[HSEsol] chalcopyrite zinc tin arsenide: unit cell volume (16 atoms) = 394.1 Å³